Bi migration by the vacancy mechanism in tetragonal scheelite BiVO4 [I41/a] (charge: 3, path: the easiest) was studied in r2SCAN on a learned potential's paths, where its E_m equals 2.63 eV.

Pt migration by the vacancy mechanism in Au [Fm-3m] (fcc, on Au's site, paired with a vacancy of Au) was studied in DFT (r2SCAN), where its E_m (3D) equals 1.06 eV, its max. E_TS over solute jumps equals 1.06 eV, its activation energy for diffusion equals 1.52 eV, its monovacancy formation energy equals 0.46 eV and its solute-vacancy binding energy (positive = attractive) equals 0.01 eV. As measured, Au (Fm-3m) has an activation energy of diffusion of 201 kJ/mol (for Pt, dilute).

Cu interstitial migration in tetragonal SnO (singly positive) was studied in hybrid DFT (HSE06) (remark: this method missed its lab check), where its ΔE_m for migration in the (0 0 1) plane equals 0.60 eV.

Ge vacancy diffusion in rutile GeO₂ (net charge -4) was studied in RPA+ on r2SCAN's orbitals (remark: not checked against measurements), where its migration energy for a nearest-neighbour jump of 2.87 Å equals 2.06 eV.